Q: What does DFT (PBEsol) give for Sc$_{2}$TiRu$_{3}$Si$_{3}$ in Amm2?
A: The DOS within ~0.2 eV of E$_{F}$ is 0.369 states/eV per atom, the Hill-averaged shear modulus G$_{H}$ is 101.8 GPa, the VRH Young's modulus is 258.0 GPa, the Poisson's ratio (Voigt–Reuss–Hill average) is 0.267, the longitudinal sound velocity v$_{l}$ (polycrystalline) is 6.955 km s⁻¹ and the transverse sound velocity v$_{t}$ of the polycrystalline aggregate is 3.924 km s⁻¹.

Q: What does rev-vdW-DF2 give for MoNb$_{2}$CN$_{2}$ in I4/mmm?
A: The DOS within ~0.2 eV of E$_{F}$ is 0.543 states/eV per atom.

Q: What does HSE12s give for La$_{5}$Ag in P4/mmm (+3% (110) biaxial strain)?
A: The DOS within ~0.2 eV of E$_{F}$ is 1.424 states/eV per atom, the strain energy is 7.921 meV atom⁻¹ and the ⟨σ$_{∥}$⟩ (tension positive) is 1.156 GPa.

Q: What does DFT (PBEsol) give for HfAuAl in P6$_{3}$/mmc (lattice parameters set to NbAuAl values)?
A: The DOS within ~0.2 eV of E$_{F}$ is 0.722 states/eV per atom.

Task: estimate the rMS-RPBEl result for Co2PdSi2 in P4/mbm.
Answer: DOS within ~0.2 eV of E$_{F}$ 0.528 states/eV per atom

Q: What does DFT (LDA) give for Pd$_{4}$Al$_{3}$ in Immm?
A: The DOS within ~0.2 eV of E$_{F}$ is 0.370 states/eV per atom.

Q: What does OFR2 give for Ga2AlBSb4 in P3m1?
A: The DOS within ~0.2 eV of E$_{F}$ is 0.040 states/eV per atom.

Task: estimate the DFT (LDA) result for ZrNbMo in P3m1.
Answer: DOS within ~0.2 eV of E$_{F}$ 1.119 states/eV per atom and Fermi-surface average of v$_{F}$ 3.877 10⁵ m/s

Task: estimate the SOGGA result for ScTi2N3 in P-3m1 (on the lattice of ScHf2N3).
Answer: DOS within ~0.2 eV of E$_{F}$ 0.375 states/eV per atom

Task: estimate the DFT (r2SCAN) result for a (11-20) film of LaY4Al2 (about 8 Å thick (on the ordered crystal's own axes), with In for the outermost Al).
Answer: DOS within ~0.2 eV of E$_{F}$ 1.137 states/eV per atom

Q: What does DFT (LDA) give for CaYSe2 in R-3m (+3% biaxial strain in the (0001) plane)?
A: The DOS within ~0.2 eV of E$_{F}$ is 0.386 states/eV per atom, the Fermi-surface average of v$_{F}$ is 6.120 10⁵ m/s, the strain energy is 13.96 meV atom⁻¹ and the ⟨σ$_{∥}$⟩ (tension positive) is 3.156 GPa.

Task: estimate the DFT (r2SCAN) result for Ba$_{2}$ScBiN$_{6}$ in P4/mmm (under uniaxial strain of +0.8% in the [110] direction).
Answer: DOS within ~0.2 eV of E$_{F}$ 1.050 states/eV per atom, strain energy 0.132 meV atom⁻¹ and stress along the uniaxial loading direction (positive for tension) 0.407 GPa

Q: What does r2SCAN+rVV10 give for SrNiSn2Ge in I4mm?
A: The DOS within ~0.2 eV of E$_{F}$ is 0.287 states/eV per atom.

Task: estimate the hybrid DFT (HSE06) result for YZn6Sb in P4/mmm.
Answer: DOS within ~0.2 eV of E$_{F}$ 0.379 states/eV per atom

Q: What does mTASK give for Au$_{2}$AgIn$_{2}$Sn in R3m (-3.6% (0001) biaxial strain, out-of-plane dimension fixed)?
A: The DOS within ~0.2 eV of E$_{F}$ is 0.275 states/eV per atom.

Task: estimate the rMS-RPBEl result for CuAl$_{2}$Si in P6$_{3}$/mmc.
Answer: DOS within ~0.2 eV of E$_{F}$ 0.406 states/eV per atom

Q: What does r2SCAN+SOC give for ordered W$_{0.25}$Mo$_{0.75}$C in Pmm2?
A: The DOS within ~0.2 eV of E$_{F}$ is 0.188 states/eV per atom.

Q: What does DFT (PBEsol) give for La$_{3}$Pt$_{2}$N$_{3}$P$_{2}$ in I4/mmm?
A: The DOS within ~0.2 eV of E$_{F}$ is 0.331 states/eV per atom.

Q: What does r2SCAN+SOC give for the (110) surface of Ti5Mo in P-1 (5.3 Å film)?
A: The DOS within ~0.2 eV of E$_{F}$ is 1.266 states/eV per atom.

Q: What does DFT (PBEsol) give for Ti2ZrSiGe5 in C2?
A: The DOS within ~0.2 eV of E$_{F}$ is 0.447 states/eV per atom.

Q: What does DFT (r2SCAN) give for YNiRh in P$\bar{6}$m2 (lattice parameters set to YNiCu values) (remark: doubtful: the average over energy may be far from the value at the Fermi level itself, and can even change the other way)?
A: The DOS within ~0.2 eV of E$_{F}$ is 0.390 states/eV per atom.

Task: estimate the WC result for CuAl$_{3}$ in Pm$\bar{3}$m (lattice parameters set to TiAl$_{3}$ values).
Answer: DOS within ~0.2 eV of E$_{F}$ 0.362 states/eV per atom and Fermi-surface average of v$_{F}$ 12.22 10⁵ m/s

Q: What does DFT (PBEsol) give for Zr$_{4}$CoAg in P4/mmm?
A: The DOS within ~0.2 eV of E$_{F}$ is 0.698 states/eV per atom, the spin polarization near the Fermi level is -11.42 %, the Hill-averaged shear modulus G$_{H}$ is 45.80 GPa, the VRH Young's modulus is 122.0 GPa, the C11 is 193.5 GPa and the C12 is 77.92 GPa.

Q: What does DFT (PBEsol) give for IrRhZnGa in F$\bar{4}$3m (+3% (110) biaxial strain)?
A: The DOS within ~0.2 eV of E$_{F}$ is 0.264 states/eV per atom, the Fermi-surface average of v$_{F}$ is 8.521 10⁵ m/s, the strain energy is 26.17 meV atom⁻¹ and the ⟨σ$_{∥}$⟩ (tension positive) is 9.734 GPa.